First-principles data

| formula | symmetry | system | method | remark | static dielectric constant κ | experiment |
|---|---|---|---|---|---|---|
| AlIn₇Sb₈ | F-43m, No. 216 | - | r2SCAN and r2SCAN+rVV10 | - | 16 | - |
| PaOBr₃ | C2/m, No. 12 | - | r2SCAN and r2SCAN+rVV10 | - | 9 | - |
| rock-salt CaO | Fm-3m | -0.8% biaxial strain in the (111) plane | r2SCAN | - | 14 | unstrained CaO (NaCl type, Fm-3m): static permittivity = 12 |
| Zn₄O₃S | I-42m, No. 121 | - | r2SCAN | - | 10 | - |
| alpha-PbO2-type GeO2 | Pbcn | +1.5% biaxial strain in the (001) plane, other dimensions held | r2SCAN | - | 14 | unstrained GeO2 (phase not stated): static permittivity = 7.44 (in the basal plane, 298 K, infrared) |
| orthorhombic BaSi₂ | Pnma, No. 62 | - | r2SCAN | - | 17 | - |
| Ag2ZnO2 | Ibam | - | PBEsol | doubtful | 8 | - |
| AlPOSe₃ | P1, No. 1 | - | r2SCAN+D3(BJ) | - | 7 | - |